formula, symmetry, functional, result
Ru2AuAl3, "P4/mmm, #123", DFT-PBEsol, unit cell volume 83.51 Å³; number of atoms in the cell 6
Tl2CSe3, "C2/c, #15", DFT-PBEsol, unit cell volume (Z = 4) 613.1 Å³
NbCo3P2, "Amm2, #38", DFT-PBEsol, unit cell volume 828.0 Å³; number of formula units Z 12; volume per atom 11.50 Å³
Cr2Ge3O12, "C2/c, #15", r2SCAN+rVV10, unit cell volume (68 atoms) 663.7 Å³
TiVFeCo, "F-43m, #216", DFT-PBEsol, unit cell volume 192.5 Å³; number of atoms in the cell 16; volume per atom 12.03 Å³
FeCoNi2, "Pmma, #51", revPBE, unit cell volume 91.04 Å³; number of formula units Z 2
SrLa2Hg3, "P4/mmm, #123", DFT-r2SCAN, unit cell volume 181.6 Å³; number of formula units Z 1
Nb4TaN5, "Amm2, #38", PET-MAD-S 1.6 (machine-learned potential), unit cell volume 218.3 Å³; number of formula units Z 2
ZrPtGe, F-43m, PET-OMat-S (machine-learned potential), unit cell volume (Z = 4) 238.9 Å³
MnCrB2, "Amm2, #38", DFT-r2SCAN, unit cell volume 67.35 Å³; number of formula units Z 2
La3Co3Al, "Cmcm, #63", DFT-r2SCAN, unit cell volume (28 atoms) 618.0 Å³
RuFeIrSi, "F-43m, #216", DFT-r2SCAN, unit cell volume 206.5 Å³; number of formula units Z 4